First-principles data

Q: What does Boltzmann equation in r2SCAN, with P's mass set to 74.9 give for zinc blende thallium phosphide (temperature: 300, mass of: P, mass: 74.9) (remark: without scattering by electrons; metallic, and in good metals electrons carry most of the heat; the lattice part leaves out scattering by electrons, so may be too high)?
A: The mean lattice thermal conductivity at 300 K by the Boltzmann equation in r2SCAN, with one element's mass changed is 17.70 W/(m K), the lattice thermal conductivity in its best direction at 300 K by the Boltzmann equation in r2SCAN, with one element's mass changed is 17.70 W/(m K), the lattice thermal conductivity in its worst direction at 300 K by the Boltzmann equation in r2SCAN, with one element's mass changed is 17.70 W/(m K), the ratio of the best direction's lattice thermal conductivity to the worst's at 300 K by the Boltzmann equation in r2SCAN, with one element's mass changed is 1.00, the mean lattice thermal conductivity with one isotope of each element at 300 K by the Boltzmann equation in r2SCAN, with one element's mass changed is 17.90 W/(m K) and the lattice thermal conductivity along a at 300 K by the Boltzmann equation in r2SCAN, with one element's mass changed is 17.70 W/(m K).

Q: What does Boltzmann equation in r2SCAN, with Zn's mass set to 4 give for zinc telluride (ZnTe) (F-43m) (temperature: 300, mass of: Zn, mass: 4.0)?
A: The mean lattice thermal conductivity at 300 K by the Boltzmann equation in r2SCAN, with one element's mass changed is 40.20 W/(m K), the lattice thermal conductivity in its best direction at 300 K by the Boltzmann equation in r2SCAN, with one element's mass changed is 40.20 W/(m K), the lattice thermal conductivity in its worst direction at 300 K by the Boltzmann equation in r2SCAN, with one element's mass changed is 40.20 W/(m K), the ratio of the best direction's lattice thermal conductivity to the worst's at 300 K by the Boltzmann equation in r2SCAN, with one element's mass changed is 1.00, the mean lattice thermal conductivity with one isotope of each element at 300 K by the Boltzmann equation in r2SCAN, with one element's mass changed is 49.21 W/(m K) and the mean width of the phonons, as a share of their frequency, at 300 K by the Boltzmann equation in r2SCAN, with one element's mass changed is 1.90 %.